DFT results

With r²SCAN, we obtain for tetragonal Sc3TiRh4 [P4/mmm] an energy above hull of 15 meV/atom, a cohesive energy of 5.81 eV/atom, a states at Fermi level of 0.65 per eV per atom, an unenhanced Sommerfeld coefficient of 12.16 mJ/(mol K²) and a density of 7.65 g/cm³. Calculations on monoclinic BiSnBS4 [P21] with r²SCAN+rVV10 yield an isochoric heat capacity (50 K) of 55.3 J/(mol K), an isochoric heat capacity (100 K) of 95.9 J/(mol K), an isochoric heat capacity (200 K) of 133.0 J/(mol K), an isochoric heat capacity (298 K) of 149.1 J/(mol K), an isochoric heat capacity (600 K) of 165.9 J/(mol K) and an isochoric heat capacity (1000 K) of 171.5 J/(mol K). Calculations on rhombohedral Zr2GeAs [R-3m] with r²SCAN yield an energy above hull of 22 meV/atom, a cohesive energy of 5.61 eV/atom, a states at Fermi level of 0.42 per eV per atom, an unenhanced Sommerfeld coefficient of 4.00 mJ/(mol K²) and a density of 6.71 g/cm³. With PBEsol+DMFT, we obtain for rhombohedral ZrMoS4 [R3m] an electronic heat capacity coefficient γ of 2.898 mJ/(mol K²). With PBEsol+DMFT, we obtain for the (110) tetragonal Sc2CoIn surface [P4/mmm] (8.9-Å-thick slab) an electronic heat capacity coefficient γ of 10.032 mJ/(mol K²). With r²SCAN, we obtain for tetragonal LaSc5Mg4 [P4/mmm] an energy above hull of 54 meV/atom, a cohesive energy of 3.11 eV/atom, a states at Fermi level of 0.83 per eV per atom, an unenhanced Sommerfeld coefficient of 19.5 mJ/(mol K²) and a density of 3.07 g/cm³. With r²SCAN, we obtain for Y12Ru6Sn [Im-3] an energy above hull of 69 meV/atom, a cohesive energy of 5.10 eV/atom, a states at Fermi level of 0.71 per eV per atom, an unenhanced Sommerfeld coefficient of 31.9 mJ/(mol K²), a density of 6.20 g/cm³ and a formation energy with spin-orbit coupling of -0.336 eV/atom. With r²SCAN, we obtain for tetragonal La2Ni3AuSb4 [P-4m2] an energy above hull of 57 meV/atom, a cohesive energy of 4.25 eV/atom, a states at Fermi level of 0.35 per eV per atom, an unenhanced Sommerfeld coefficient of 8.2 mJ/(mol K²), a density of 8.86 g/cm³ and a formation energy with spin-orbit coupling of -0.711 eV/atom.